Simulation summary

We ran PBEsol on ZrNi5Al4 (P4/mmm) and found that its density of states within about 0.2 eV of the Fermi energy is 0.592 states/eV per atom.

When Y2AuGe (Amm2) is calculated with r2SCAN, the Y 4d orbital occupancy per atom is 2.0, the occupied Y 4d band center relative to the Fermi level is -2.40 eV, the Au 5d orbital occupancy per atom is 9.5, the occupied Au 5d band center relative to the Fermi level is -5.25 eV, the Ge 4s orbital occupancy per atom is 1.4 and the occupied Ge 4s band center relative to the Fermi level is -8.56 eV.

We ran OFR2 on C38H40Cl6N6O2S2 (P-1) (at p = 2 GPa) and found that its computed band gap is 0.62 eV.

When AcAgCl4 (C2/m) is calculated with r²SCAN+rVV10, the main component Vzz of the EFG tensor at Ag is 9.79 ×10²¹ V/m², the asymmetry parameter η of the Ag EFG tensor is 0.18, the main component Vzz of the EFG tensor at Ac is 2.80 ×10²¹ V/m², the asymmetry parameter η of the Ac EFG tensor is 0.04, the main component Vzz of the EFG tensor at Cl is -3.57 ×10²¹ V/m² and the asymmetry parameter η of the Cl EFG tensor is 0.50.

We ran PET-OMat-S (machine-learned potential) on LuCu2GaS4 (I-4) and found that its minimum optical phonon frequency ω_min at the Γ point (imaginary modes negative) is 55.05 1/cm.

We ran r2SCAN on hexagonal Gd2O3 (P-3m1) and found that its average self-force constant of Gd is 234 N/m and its average self-force constant of O is 153 N/m.

We ran r²SCAN+D4 on the (11-20) face of LuBiO3 (R3c) (film thickness 8.8 Å) and found that its computed lowest direct bandgap is 2.779 eV.

When PdZrF6 (R-3) is calculated with r²SCAN and HSE06, the static dielectric constant is 6.2.